{"compound": "ZnCdC2O6", "space_group": "R-3", "method": "GGA-PBEsol", "static dielectric constant": 9.8}
{"compound": "ErTaO4", "space_group": "P2/c, No. 13", "method": "r²SCAN", "static dielectric constant": 16.4}
{"compound": "Pb3UO6", "space_group": "Pnma, No. 62", "method": "r²SCAN", "static dielectric constant": 32.5}
{"compound": "Ga2YN3", "space_group": "I-4m2", "method": "GGA-PBEsol", "static dielectric constant": 12.8}
{"compound": "gittinsite (CaZrSi2O7)", "method": "r²SCAN", "static dielectric constant": 11.1}
{"compound": "Ga2AlN3", "space_group": "P3m1, No. 156", "method": "GGA-PBE", "static dielectric constant": 10.0}
{"compound": "4H-SiC", "space_group": "P63mc, No. 186", "system": "+2% (11-20) biaxial strain", "lab value": "unstrained SiC (4H, P63mc): static permittivity 9.66 (300 K)", "method": "GGA-PBEsol", "static dielectric constant": 10.8}
{"compound": "Lu2TiO5", "space_group": "P-1, No. 2", "method": "r²SCAN", "static dielectric constant": 18.1}